We ran SevenNet-0 (machine-learned potential) on rhombohedral ScGa3Zn2O8 [R-3m, rhombohedral] and found that its volume is 11 Å³/atom.
We ran r2SCAN on monoclinic CoPaLi2H8 [P2/m, monoclinic] and found that its states at the Fermi level per eV per atom of its element (Pa 6d) is 0.20, its states at the Fermi level per eV per atom of its element (Pa 5f) is 1.44, its states at the Fermi level per eV per atom of its element (Co 3d) is 0.39 and its states at the Fermi level per eV per atom of its element (H 1s) is 0.016.
When orthorhombic In2IrSm [Cmcm, orthorhombic] is calculated with r2SCAN, the shear modulus is 33.5 GPa, the Young's modulus is 90.4 GPa, the Poisson ratio is 0.35, the density is 10.6 g/cm³, the hydrostatic bulk modulus is 98.7 GPa and the universal anisotropy index is 1.7.
We ran PBEsol on orthorhombic Bi2Ba2O7 [Imma, orthorhombic] and found that its formation energy is -1.8 eV/atom.
When monoclinic PrP5 [P21/m, monoclinic] is calculated with HSE06, the undoped Seebeck coefficient (300 K) is -176 μV/K, the undoped Seebeck coefficient (600 K) is -131 μV/K and the undoped Seebeck coefficient (900 K) is -114 μV/K.
When CaSr on amorphous ZrO2 is calculated with r2SCAN (remark: a learned potential made the glass; this method failed a lab check: effective work function on HfO₂), the effective work function is 3.540 eV.
We ran HSE06 + spin-orbit coupling on electrons in Y2SiO4Se [Pbcm] and found that its Seebeck coefficient at 900 K (doping 1e+18 per cm³) is -752 μV/K, its Seebeck coefficient at 900 K (doping 1e+19 per cm³) is -553 μV/K, its Seebeck coefficient at 900 K (doping 1e+20 per cm³) is -356 μV/K and its Seebeck coefficient at 900 K (doping 1e+21 per cm³) is -169 μV/K.
When MgLaPtIn3 [Pmma] is calculated with MACE-MPA-0 (machine-learned potential) (remark: without LO-TO splitting), the highest zone-center phonon is 313 cm-1.
We ran r2SCAN on Sc8ZrN6 [R-3] and found that its colour CIELAB (L*) is 73, its colour CIELAB (a*) is 2, its colour CIELAB (b*) is 12 and its colour CIELAB (C*) is 12.
We ran r2SCAN with HSE06 band edges on a EuSi2/3C-SiC(110) stack (remark: this method failed its lab check) and found that its electron barrier is 0.35 eV and its hole barrier is 1.87 eV.
When Y2IrAuAl4 [Amm2] is calculated with r2SCAN, the formation energy is -0.8 eV/atom.
We ran r2SCAN+rVV10 on KNaHfBr6 [P-31c] and found that its mean Bader basin volume (K) is 22.0 Å³, its mean Bader basin volume (Na) is 9.4 Å³, its mean Bader basin volume (Hf) is 12.5 Å³ and its mean Bader basin volume (Br) is 41.9 Å³.
When rhombohedral Ga2In2N3As [R3m, rhombohedral] is calculated with HSE06, the computed band gap is 0.0 eV.
We ran r2SCAN + spin-orbit coupling on triclinic C22H16N2O14 [P-1, triclinic] and found that its valence spin splitting is 0.00 meV, its valence spin splitting coefficient α is 0.00 eV Å, its conduction spin splitting is 0.00 meV and its conduction spin splitting coefficient α is 0.00 eV Å.
When monoclinic ordered In0.125Ga0.875N [Cm, monoclinic] is calculated with r2SCAN, the largest Pockels coefficient is 0.75 pm/V, the largest n3r is 10.5 pm/V and the largest n3r over the permittivity along the field is 0.95 pm/V.
When orthorhombic NiCrV6 [Cmmm, orthorhombic] is calculated with r2SCAN, the log moment slope with log volume is 34.0 and the hydrostatic bulk modulus is 198 GPa.
We ran r2SCAN on a-Cu56Ca32B12 (remark: a learned potential made the glass) and found that its Kubo-Greenwood resistivity at 300 K is 159 μΩ cm.
We ran r2SCAN on trigonal GaCuNaF6 [P-31c, trigonal] and found that its electron density of states mass is 15 m_e, its effective density of conduction states at 300 K is 1.5e+21 per cm³, its distance to the next conduction band of its spin is 0.00 eV, its distance to the conduction bottom of the other spin is 2.90 eV, its hole mass is 38 m_e and its hole density of states mass is 19 m_e.
When tetragonal Cu2Bi2O2TeS [P4mm, tetragonal] is calculated with HSE06 + spin-orbit coupling, the undoped Seebeck coefficient (a, 300 K) is 62 μV/K, the undoped Seebeck coefficient (a, 600 K) is 38 μV/K, the undoped Seebeck coefficient (a, 900 K) is 23 μV/K, the undoped Seebeck coefficient (c, 300 K) is -476 μV/K, the undoped Seebeck coefficient (c, 600 K) is -187 μV/K and the undoped Seebeck coefficient (c, 900 K) is -172 μV/K.
We ran r2SCAN+rVV10 on monoclinic CuN4H12I4 [C2/m, monoclinic] and found that its site moments (Cu) is 0.65 μB and its site moments (N) is 0.03 μB.
When a V_Hf center in monoclinic Hf4CaSr3O12 [Pm, monoclinic] (site 2c at 0.49 0.25 0.97) is calculated with HSE06 (remark: further charges may be stable), the transition level above valence band (+4/0) is 1.45 eV, the transition level below conduction band (+4/0) is 4.45 eV, the transition level above valence band (0/-4) is 1.84 eV and the transition level below conduction band (0/-4) is 4.07 eV.
When beta-BaB4O7 is calculated with r2SCAN, the mean phonon frequency (Ba) is 115 cm-1, the mean phonon frequency (B) is 825 cm-1 and the mean phonon frequency (O) is 587 cm-1.
We ran r2SCAN on BaGe2F6 [C2/c] and found that its energy above hull is 103 meV/atom, its cohesive energy is 4.57 eV/atom and its density is 4.41 g/cm³.
When Na6MnBr6Cl2 [Fm-3m] is calculated with HSE06, the computed band gap is 4.9 eV.
When tetragonal CeCsTe4 [P4/nbm, tetragonal] is calculated with r2SCAN+rVV10, the energy above hull is 3 meV/atom, the cohesive energy is 3.68 eV/atom, the density is 5.63 g/cm³ and the formation energy with spin-orbit coupling is -1.148 eV/atom.
When hexagonal Zn2IrSi [P63/mmc, hexagonal] is calculated with r2SCAN, the reflectance (450 nm) is 41 %, the reflectance (550 nm) is 42 %, the reflectance (633 nm) is 41 % and the reflectance (650 nm) is 39 %.
When hexagonal Ga3RhCo2Hf3 [P-62m, hexagonal] is calculated with r2SCAN, the electrons per atom (filled shells, Ga 4s) is 1.1, the band centre from the Fermi level (filled shells, Ga 4s) is -7.14 eV, the electrons per atom (filled shells, Ga 4p) is 2.4 and the band centre from the Fermi level (filled shells, Ga 4p) is -3.07 eV.
When MgPuF5 [C2/c] is calculated with r2SCAN+U, the magnetic moment is 0.0 μB/atom.
When monoclinic Cu3NiLa4 [Pm, monoclinic] is calculated with r2SCAN, the electrons per atom (filled shells, Cu 3d) is 9.7 and the band centre from the Fermi level (filled shells, Cu 3d) is -3.25 eV.
When a (10-1) slab of monoclinic MnBa2O3 [C2/c, monoclinic] (BaMn-terminated, with BaO2 beneath) is calculated with r2SCAN+U, the moment within spheres of topmost atoms (Mn) is 3.74 μB.
When hexagonal Ga3CoHo8 [P63mc, hexagonal] is calculated with r2SCAN, the bulk modulus is 62 GPa.
We ran r2SCAN+rVV10 on orthorhombic La5Sb2Te2 [Cmce, orthorhombic] and found that its volume is 33 Å³/atom.